Computed values

With DFT (r2SCAN), we obtain for monoclinic Sr$_{9}$Cu$_{2}$Zn$_{4}$O$_{14}$ [C2/m, No. 12] (at a temperature of 600 K) a phonon thermal conductivity (κ$_{ph}$) of 1.9 W/m·K, an isotopically pure lattice thermal conductivity of 1.9 W/m·K, a κ$_{L}$ at 100 nm grain size of 1.6 W/m·K, a lattice contribution to the thermal diffusivity of 0.72 mm²/s, a volumetric heat capacity at constant volume of 2.58 MJ/(m³ K) and a heat-capacity-weighted anharmonic linewidth (% of frequency) of 6.3. Calculations on orthorhombic HoSeF [Pnma, No. 62] (at a temperature of 600 K) with DFT (r2SCAN) yield a phononic part of the thermal conductivity for heat flow along the crystallographic a axis of 1.5 W/m·K, a κ$_{L}$ along b of 3.0 W/m·K and a κ$_{L}$ along c of 1.7 W/m·K.